At the r2SCAN meta-GGA level, AuSc6Se3S2 in C2/m shows an imaginary part of the dielectric constant due to interband transitions at 0.5 eV of 43, an imaginary part of the dielectric constant due to interband transitions at 0.75 eV of 41, an imaginary part of the dielectric constant due to interband transitions at 1 eV of 35, an imaginary part of the dielectric constant due to interband transitions at 1.25 eV of 29, an imaginary part of the dielectric constant due to interband transitions at 1.5 eV of 19 and an imaginary part of the dielectric constant due to interband transitions at 2 eV of 9.0.
At the r2SCAN meta-GGA level, tetragonal Nb2FePd in P4/mmm, No. 123 shows an imaginary part of the dielectric constant due to interband transitions at 0.5 eV of 74, an imaginary part of the dielectric constant due to interband transitions at 0.75 eV of 76, an imaginary part of the dielectric constant due to interband transitions at 1 eV of 62, an imaginary part of the dielectric constant due to interband transitions at 1.25 eV of 48, an imaginary part of the dielectric constant due to interband transitions at 1.5 eV of 34 and an imaginary part of the dielectric constant due to interband transitions at 2 eV of 21.
At the r2SCAN meta-GGA level, orthorhombic Hf2C in Pnma, No. 62 shows an imaginary part of the dielectric constant due to interband transitions at 3 eV of 9.1 and an imaginary part of the dielectric constant due to interband transitions at 5 eV of 8.6.
At the r2SCAN meta-GGA level, orthorhombic Pd3Pt3Ga2 in Pmmm, No. 47 shows an imaginary part of the dielectric constant due to interband transitions at 3 eV of 16 and an imaginary part of the dielectric constant due to interband transitions at 5 eV of 6.1.
According to r2SCAN meta-GGA, Mg2GaGe in P21/m has an imaginary part of the dielectric constant due to interband transitions at 0.5 eV of 10, an imaginary part of the dielectric constant due to interband transitions at 0.75 eV of 7.1, an imaginary part of the dielectric constant due to interband transitions at 1 eV of 6.7, an imaginary part of the dielectric constant due to interband transitions at 1.25 eV of 7.5, an imaginary part of the dielectric constant due to interband transitions at 1.5 eV of 10 and an imaginary part of the dielectric constant due to interband transitions at 2 eV of 18.
According to r²SCAN+rVV10, Ba2Sn3Bi4 in P-1 has an imaginary part of the dielectric constant due to interband transitions at 3 eV of 12 and an imaginary part of the dielectric constant due to interband transitions at 5 eV of 5.4.
At the r2SCAN meta-GGA level, tetragonal Mg5Ag4Ga in P4/mmm, No. 123 shows an imaginary part of the dielectric constant due to interband transitions at 3 eV of 5.8 and an imaginary part of the dielectric constant due to interband transitions at 5 eV of 2.3.
At the r2SCAN meta-GGA level, YbMgAu in Pnma shows an imaginary part of the dielectric constant due to interband transitions at 0.5 eV of 97, an imaginary part of the dielectric constant due to interband transitions at 0.75 eV of 69, an imaginary part of the dielectric constant due to interband transitions at 1 eV of 41, an imaginary part of the dielectric constant due to interband transitions at 1.25 eV of 28, an imaginary part of the dielectric constant due to interband transitions at 1.5 eV of 25 and an imaginary part of the dielectric constant due to interband transitions at 2 eV of 15.
At the r2SCAN meta-GGA level, orthorhombic Sm2Ir3Ge5 in Ibam, No. 72 shows an imaginary part of the dielectric constant due to interband transitions at 3 eV of 14 and an imaginary part of the dielectric constant due to interband transitions at 5 eV of 11.
At the r2SCAN meta-GGA level, tetragonal WNi2Ru in P4/mmm, No. 123 shows an imaginary part of the dielectric constant due to interband transitions at 3 eV of 29 and an imaginary part of the dielectric constant due to interband transitions at 5 eV of 8.2.
According to r2SCAN meta-GGA, Ba2Pt4InSn3 in P-4m2 has an imaginary part of the dielectric constant due to interband transitions at 3 eV of 6.8 and an imaginary part of the dielectric constant due to interband transitions at 5 eV of 6.8.
At the r2SCAN meta-GGA level, cubic MgNiRhZn in F-43m, No. 216 shows an imaginary part of the dielectric constant due to interband transitions at 3 eV of 8.2 and an imaginary part of the dielectric constant due to interband transitions at 5 eV of 6.1.
According to r2SCAN meta-GGA, tetragonal BaSrRu2Ge2 in P4mm, No. 99 has an imaginary part of the dielectric constant due to interband transitions at 0.5 eV of 5.8, an imaginary part of the dielectric constant due to interband transitions at 0.75 eV of 32, an imaginary part of the dielectric constant due to interband transitions at 1 eV of 31, an imaginary part of the dielectric constant due to interband transitions at 1.25 eV of 24, an imaginary part of the dielectric constant due to interband transitions at 1.5 eV of 20 and an imaginary part of the dielectric constant due to interband transitions at 2 eV of 12.
According to r2SCAN meta-GGA, orthorhombic LaIr2AlB in Cmcm, No. 63 has an imaginary part of the dielectric constant due to interband transitions at 3 eV of 13 and an imaginary part of the dielectric constant due to interband transitions at 5 eV of 8.7.
At the r2SCAN meta-GGA level, Sr2Ir3PdSb4 in P-4m2 shows an imaginary part of the dielectric constant due to interband transitions at 3 eV of 6.9 and an imaginary part of the dielectric constant due to interband transitions at 5 eV of 7.5.
According to r2SCAN meta-GGA, Y2Pt2Si in C2/c has an imaginary part of the dielectric constant due to interband transitions at 0.5 eV of 75, an imaginary part of the dielectric constant due to interband transitions at 0.75 eV of 59, an imaginary part of the dielectric constant due to interband transitions at 1 eV of 38, an imaginary part of the dielectric constant due to interband transitions at 1.25 eV of 22, an imaginary part of the dielectric constant due to interband transitions at 1.5 eV of 16 and an imaginary part of the dielectric constant due to interband transitions at 2 eV of 13.
At the r²SCAN+rVV10 level, BaAgBi in P-6m2 shows an imaginary part of the dielectric constant due to interband transitions at 3 eV of 11 and an imaginary part of the dielectric constant due to interband transitions at 5 eV of 4.7.
At the r2SCAN meta-GGA level, DyRu2Si2 in I4/mmm shows an imaginary part of the dielectric constant due to interband transitions at 3 eV of 10 and an imaginary part of the dielectric constant due to interband transitions at 5 eV of 9.0.
According to r2SCAN meta-GGA, ZnPt2AuO6 in Cmmm has an imaginary part of the dielectric constant due to interband transitions at 3 eV of 6.1 and an imaginary part of the dielectric constant due to interband transitions at 5 eV of 9.4.
According to r2SCAN meta-GGA, Sc2HfIr2 in P-3m1 has an imaginary part of the dielectric constant due to interband transitions at 3 eV of 11 and an imaginary part of the dielectric constant due to interband transitions at 5 eV of 15.
At the r2SCAN meta-GGA level, hexagonal Ni6Sn2P in P-62m, No. 189 shows an imaginary part of the dielectric constant due to interband transitions at 0.5 eV of 21, an imaginary part of the dielectric constant due to interband transitions at 0.75 eV of 26, an imaginary part of the dielectric constant due to interband transitions at 1 eV of 31, an imaginary part of the dielectric constant due to interband transitions at 1.25 eV of 41, an imaginary part of the dielectric constant due to interband transitions at 1.5 eV of 44 and an imaginary part of the dielectric constant due to interband transitions at 2 eV of 23.
According to r2SCAN meta-GGA, tetragonal BaPtGe3 in I4mm, No. 107 has an imaginary part of the dielectric constant due to interband transitions at 0.5 eV of 65, an imaginary part of the dielectric constant due to interband transitions at 0.75 eV of 26, an imaginary part of the dielectric constant due to interband transitions at 1 eV of 34, an imaginary part of the dielectric constant due to interband transitions at 1.25 eV of 22, an imaginary part of the dielectric constant due to interband transitions at 1.5 eV of 12 and an imaginary part of the dielectric constant due to interband transitions at 2 eV of 17.
At the r2SCAN meta-GGA level, Pd7Ag in Fm-3m shows an imaginary part of the dielectric constant due to interband transitions at 0.5 eV of 64, an imaginary part of the dielectric constant due to interband transitions at 0.75 eV of 49, an imaginary part of the dielectric constant due to interband transitions at 1 eV of 33, an imaginary part of the dielectric constant due to interband transitions at 1.25 eV of 28, an imaginary part of the dielectric constant due to interband transitions at 1.5 eV of 24 and an imaginary part of the dielectric constant due to interband transitions at 2 eV of 16.
According to r2SCAN meta-GGA, CaCu8Sn3 in P3m1 has an imaginary part of the dielectric constant due to interband transitions at 3 eV of 11 and an imaginary part of the dielectric constant due to interband transitions at 5 eV of 7.0.
At the r2SCAN meta-GGA level, Nb13Au3 in Pmmm shows an imaginary part of the dielectric constant due to interband transitions at 3 eV of 15 and an imaginary part of the dielectric constant due to interband transitions at 5 eV of 11.
According to r2SCAN meta-GGA, Ni9Si4B2 in I-42m has an imaginary part of the dielectric constant due to interband transitions at 0.5 eV of 45, an imaginary part of the dielectric constant due to interband transitions at 0.75 eV of 27, an imaginary part of the dielectric constant due to interband transitions at 1 eV of 30, an imaginary part of the dielectric constant due to interband transitions at 1.25 eV of 32, an imaginary part of the dielectric constant due to interband transitions at 1.5 eV of 25 and an imaginary part of the dielectric constant due to interband transitions at 2 eV of 20.
According to r2SCAN meta-GGA, Sc3PdGa3Ge2 in P-62m has an imaginary part of the dielectric constant due to interband transitions at 0.5 eV of 38, an imaginary part of the dielectric constant due to interband transitions at 0.75 eV of 17, an imaginary part of the dielectric constant due to interband transitions at 1 eV of 26, an imaginary part of the dielectric constant due to interband transitions at 1.25 eV of 23, an imaginary part of the dielectric constant due to interband transitions at 1.5 eV of 22 and an imaginary part of the dielectric constant due to interband transitions at 2 eV of 25.
At the r2SCAN meta-GGA level, Pt2CuZn4 in P21/c shows an imaginary part of the dielectric constant due to interband transitions at 0.5 eV of 54, an imaginary part of the dielectric constant due to interband transitions at 0.75 eV of 36, an imaginary part of the dielectric constant due to interband transitions at 1 eV of 22, an imaginary part of the dielectric constant due to interband transitions at 1.25 eV of 26, an imaginary part of the dielectric constant due to interband transitions at 1.5 eV of 21 and an imaginary part of the dielectric constant due to interband transitions at 2 eV of 13.
According to r2SCAN meta-GGA, NbMnPd2 in P4/mmm has an imaginary part of the dielectric constant due to interband transitions at 3 eV of 17 and an imaginary part of the dielectric constant due to interband transitions at 5 eV of 8.2.
According to r2SCAN meta-GGA, cubic TiMnIr2 in Fm-3m, No. 225 has an imaginary part of the dielectric constant due to interband transitions at 0.5 eV of 42, an imaginary part of the dielectric constant due to interband transitions at 0.75 eV of 44, an imaginary part of the dielectric constant due to interband transitions at 1 eV of 40, an imaginary part of the dielectric constant due to interband transitions at 1.25 eV of 36, an imaginary part of the dielectric constant due to interband transitions at 1.5 eV of 25 and an imaginary part of the dielectric constant due to interband transitions at 2 eV of 36.
At the r2SCAN meta-GGA level, monoclinic Co4ZnGa11 in P2/m, No. 10 shows an imaginary part of the dielectric constant due to interband transitions at 0.5 eV of 18, an imaginary part of the dielectric constant due to interband transitions at 0.75 eV of 22, an imaginary part of the dielectric constant due to interband transitions at 1 eV of 21, an imaginary part of the dielectric constant due to interband transitions at 1.25 eV of 14, an imaginary part of the dielectric constant due to interband transitions at 1.5 eV of 14 and an imaginary part of the dielectric constant due to interband transitions at 2 eV of 19.
At the r2SCAN meta-GGA level, hexagonal UCoAl4 in P-62m, No. 189 shows an imaginary part of the dielectric constant due to interband transitions at 0.5 eV of 76, an imaginary part of the dielectric constant due to interband transitions at 0.75 eV of 67, an imaginary part of the dielectric constant due to interband transitions at 1 eV of 52, an imaginary part of the dielectric constant due to interband transitions at 1.25 eV of 42, an imaginary part of the dielectric constant due to interband transitions at 1.5 eV of 36 and an imaginary part of the dielectric constant due to interband transitions at 2 eV of 26.